{"compound": "NaCu(SO₄)F", "space_group": "No. 15", "method": "DFT-r2SCAN", "distance of the first peak above the first inflection [eV]": 2.0}